Computed values

formula	space group	system	theory	remark	result
Mg2LaPd2	I4/mmm	-	PET-OMat-S (machine-learned potential)	-	lowest ω_opt(Γ) (< 0 if imaginary) 72.54 1/cm
In4BiSb3	I4mm	at 1.5 GPa	PBEsol	-	lowest ω_opt(Γ) (< 0 if imaginary) 33.82 1/cm
tetragonal SrCuSeF	#129	-	HSE06	-	lowest ω_opt(Γ) (< 0 if imaginary) 63.27 1/cm
Na2AlH5	P4/mmm	-	PBEsol	-	lowest ω_opt(Γ) (< 0 if imaginary) -266.9 1/cm; average ε∞ 3.163; polarization-averaged long-wavelength refractive index 1.779
tetragonal titanium indium nitride TiIn4N5	#119	-	PBEsol	-	lowest ω_opt(Γ) (< 0 if imaginary) 68.53 1/cm
trigonal BaFeTeO6	#149	-	PBEsol	doubtful	lowest ω_opt(Γ) (< 0 if imaginary) 90.78 1/cm
tetragonal In4As2PSb	#82	-	r²SCAN	-	lowest ω_opt(Γ) (< 0 if imaginary) 52.20 1/cm
tetragonal cadmium mercury zinc sulfide Cd2Hg2ZnS5	#119	-	r²SCAN	-	lowest ω_opt(Γ) (< 0 if imaginary) 24.34 1/cm
trigonal cesium palladium fluoride Cs2PdF6	#164	-	PBEsol	-	lowest ω_opt(Γ) (< 0 if imaginary) 51.49 1/cm; average ε∞ 2.646; polarization-averaged long-wavelength refractive index 1.627; optical birefringence (extraordinary minus ordinary) -0.041
hexagonal Ba2TlPCl2	#187	uniaxial [1-100] strain of -2.25%	LDA	-	lowest ω_opt(Γ) (< 0 if imaginary) 31.38 1/cm
monoclinic Na2LaScSeS3	#6	constrained to the Na2YScSeS3 lattice	PBEsol	-	lowest ω_opt(Γ) (< 0 if imaginary) 70.86 1/cm; average ε∞ 6.334; polarization-averaged long-wavelength refractive index 2.517
Sr2SiO4	I4/mmm	-	vdW-DF-C09	-	lowest ω_opt(Γ) (< 0 if imaginary) 152.2 1/cm